Calculated properties

cobalt manganese iron oxide CoMnFe₂O₆ (R3) by r2SCAN+U -> magnetic moment per formula unit 0.00 μB
IrCo4 (I4/m) by PBEsol+SOC -> magnetic moment per formula unit 6.63 μB
Co2CrIn (Fm-3m) by r2SCAN -> magnetic moment per formula unit 0.00 μB
MgMnRhPt intermetallic (F4̄3m) by LDA -> magnetic moment per formula unit 4.16 μB
LuInS2 (R-3m) by r2SCAN -> magnetic moment per formula unit 0.00 μB
Ni6SbTe2 (I4mm) by r2SCAN+rVV10 -> magnetic moment per formula unit 0.00 μB
Pd12Au3Sb (P4/mmm) by r2SCAN (remark: the magnetic order is undecided) -> magnetic moment per formula unit 1.07 μB
magnesium hafnium sulfide MgHfS₃ (R3c) by r2SCAN -> magnetic moment per formula unit 0.00 μB
thallium iridium oxide Tl₂Ir₂O₇ (Imma) by r2SCAN (remark: the magnetic order is undecided) -> magnetic moment per formula unit 1.84 μB
gadolinium lanthanum ruthenium carbide Gd₂LaRu₈C₆ (Fmmm) by PBE+U (remark: another spin order may be lower) -> magnetic moment per formula unit 14.26 μB
magnesium nickel titanium oxide MgNiTi₂O₆ (R3̄) by r2SCAN+U (remark: the magnetic order is undecided) -> magnetic moment per formula unit 2.0 μB
thallium gold telluride TlAuTe (P6₃/mmc) by r2SCAN+rVV10 -> magnetic moment per formula unit 0.00 μB
As₂O₆Pb (P3̄1m) by r2SCAN+rVV10 -> magnetic moment per formula unit 0.00 μB
Mn₂PtPdNi₂ intermetallic (P4/mmm) by r2SCAN+SOC (remark: another spin order may be lower) -> magnetic moment per formula unit 10.03 μB
SnC2O4 (C2/c) by r2SCAN+rVV10 -> magnetic moment per formula unit 0.00 μB
PbF2 (Cmcm) by PBE -> magnetic moment per formula unit 0.00 μB
CeAu₄ZnGa intermetallic (P4₂/mmc) by r2SCAN (remark: another spin order may be lower) -> magnetic moment per formula unit 0.99 μB
manganese vanadium oxide Mn₃V₂O₈ (P1̄) by r2SCAN (remark: another spin order may be lower) -> magnetic moment per formula unit 15.00 μB
Ca2P3I (C2/c) by r2SCANh -> magnetic moment per formula unit 0.00 μB
τ-Al₃B₆Co₂₀ by r2SCAN -> magnetic moment per formula unit 23.08 μB
Mg2TiB4 (R-3m) by r2SCAN -> magnetic moment per formula unit 0.00 μB
vanadium tin selenide VSnSe₄ (P1̄) by HSE06+D3(BJ) (remark: another spin order may be lower) -> magnetic moment per formula unit 1.41 μB
BCNa (P6₃/mmc) by r2SCAN -> magnetic moment per formula unit 0.00 μB
GaGeI (Cmcm) by r2SCAN+rVV10 -> magnetic moment per formula unit 0.00 μB